Calculated properties

| Compound | Symmetry | Method | Result | experimental value |
|---|---|---|---|---|
| orthorhombic GaHgZnV | Pmmm, #47 | PBEsol+DMFT | electronic heat capacity coefficient 14.040 mJ/(mol K²) | - |
| orthorhombic nickel disilicide (NiSi2) | Cmce, #64 | r²SCAN | 50 K vibrational entropy 2.1 J/(mol K); 100 K vibrational entropy 13.2 J/(mol K); 200 K vibrational entropy 42.0 J/(mol K); 298 K vibrational entropy 66.0 J/(mol K); 600 K vibrational entropy 114.3 J/(mol K); 1000 K vibrational entropy 151.8 J/(mol K) | NiSi2 (Fm-3m): standard entropy = 65.3 J/(mol K) (298 K) |